Calculated properties

Al₂Ni₃Te in R3̄m, #166
functional: r²SCAN
conventional cell volume (hexagonal axes): 499.0 Å³
number of formula units Z: 6
volume per atom: 13.86 Å³

Sr3AuGa in C2/m
functional: r²SCAN
unit cell volume (20 atoms): 717.8 Å³

Sn3Ge7Si6 in R3m
functional: MACE-MPA-0 (machine-learned potential)
unit cell volume (hexagonal axes, 48 atoms): 1164 Å³
volume per atom: 24.24 Å³

BiPtAc in F4̄3m, #216
functional: r²SCAN
volume of the unit cell (Z = 4): 361.4 Å³